With PBE, we obtain for LaIrGe in I41md a cell volume per atom of 23.0 Å³/atom. With PBEsol, we obtain for YInScN3 in P3m1, no. 156 a mean long-wavelength refractive index of 3.066. With r²SCAN, we obtain for Lu2Y3In3 in P63/mcm a magnetic moment per atom of 0.11 μB/atom. With LDA, we obtain for sphalerite (zinc sulphide) (+1.6% biaxial strain parallel to (001)) a theoretical Eg of 1.92 eV. Experiment gives unstrained ZnS (zinc blende, F-43m) a band gap of 3.68 eV (direct, bulk). Calculations on TiMgSr3N4 in Pnna, no. 52 with r²SCAN yield a magnetic moment per atom of 0.00 μB/atom. With PBEsol, we obtain for AuPd2In in P3m1 a DOS within ~0.2 eV of EF of 0.527 states/eV per atom, an average electron speed at the Fermi level of 5.323 10⁵ m/s, a G_VRH of 26.13 GPa, an E_Hill of 73.86 GPa, a C11 of 151.4 GPa and a C12 of 125.2 GPa. With PBEsol, we obtain for Heusler InPd2Lu an Allen–Dynes logarithmic average frequency of 8.0 meV, a clean-limit London penetration depth of 39 nm, a coherence length ξ of the defect-free superconductor of 2067 nm and a twice the first moment of the Eliashberg function α²F(ω) of 48 meV². With HSE06, we obtain for PdRuAs2S2 in P21 a theoretical Eg of 0.85 eV.